Calculated properties

Calculations on orthorhombic AlBNAs (space group Pmm2) with DFT-PBEsol yield a lowest ω_opt(Γ) (< 0 if imaginary) of 185.4 cm⁻¹. Calculations on Cr3Si (space group Pm-3n) (-2.4% biaxial strain in the (110) plane) with DFT-r2SCAN yield a lowest ω_opt(Γ) (< 0 if imaginary) of 225.3 cm⁻¹. Calculations on Sr2CdP2 (space group P3m1) with PET-OMat-S (machine-learned potential) yield a lowest ω_opt(Γ) (< 0 if imaginary) of 67.47 cm⁻¹. With rVV10, we obtain for trigonal TiWS2Se2 (space group P-3m1) (under 6 GPa) a lowest ω_opt(Γ) (< 0 if imaginary) of 47.62 cm⁻¹. With DFT-r2SCAN, we obtain for hexagonal Ga2O3 (space group P63/mmc) a lowest ω_opt(Γ) (< 0 if imaginary) of 94.77 cm⁻¹, an average lattice thermal conductivity at 300 K of 6.402 W m-1 K-1, a basal-plane (⊥ c) lattice thermal conductivity at T = 300 K of 6.270 W m-1 K-1, a c-axis lattice thermal conductivity at 300 K of 6.667 W m-1 K-1 and a direction-averaged lattice contribution to the thermal conductivity at 300 K with every element isotopically pure of 6.430 W m-1 K-1. In experiments on Ga2O3 (β, C2/m), the thermal conductivity is 21 W/(m K). With DFT (LDA), we obtain for tetragonal CsKH2I4 (space group I422) (under 1.5 GPa) a lowest ω_opt(Γ) (< 0 if imaginary) of 10.52 cm⁻¹. With DFT-PBEsol, we obtain for monoclinic RbKZnSn (space group P21/m) a lowest ω_opt(Γ) (< 0 if imaginary) of 44.49 cm⁻¹. Calculations on rhombohedral Sc3GaAl3P7 (space group R3m) with PET-MAD-S 1.6 (machine-learned potential) yield a lowest ω_opt(Γ) (< 0 if imaginary) of 11.58 cm⁻¹. With DFT (LDA), we obtain for hexagonal Ni3Sn (space group P63/mmc) (biaxially strained by +1.6% in the (0001) plane) a lowest ω_opt(Γ) (< 0 if imaginary) of 95.26 cm⁻¹. Calculations on MgPb2Se3 (space group P-3m1) (-1.2% biaxial strain in the (0001) plane) with DFT-PBEsol yield a lowest ω_opt(Γ) (< 0 if imaginary) of 50.81 cm⁻¹, an average lattice thermal conductivity at 300 K of 1.276 W m-1 K-1, a basal-plane (⊥ c) lattice thermal conductivity at T = 300 K of 1.161 W m-1 K-1, a c-axis lattice thermal conductivity at 300 K of 1.505 W m-1 K-1 and a direction-averaged lattice contribution to the thermal conductivity at 300 K with every element isotopically pure of 1.280 W m-1 K-1. Calculations on tetragonal MgNb2Ni3 (space group P4/mmm) (+1.6% biaxial (001) strain at constant perpendicular cell length) with DFT-r2SCAN yield a lowest ω_opt(Γ) (< 0 if imaginary) of 92.24 cm⁻¹. Calculations on ScVO4 (space group P2/c) with DFT-r2SCAN yield a lowest ω_opt(Γ) (< 0 if imaginary) of 72.06 cm⁻¹, an average lattice thermal conductivity at 300 K of 3.845 W m-1 K-1 and a direction-averaged lattice contribution to the thermal conductivity at 300 K with every element isotopically pure of 3.846 W m-1 K-1.